DFT results

We ran HSE on orthorhombic IrNiZr [Imma] (remark: doubtful: it includes the strain energy of another functional's geometry) and found that its alloy formation enthalpy from the Fd$\bar{3}$m parent compounds ZrNi$_{2}$ and ZrIr$_{2}$ is -125.2 meV per atom.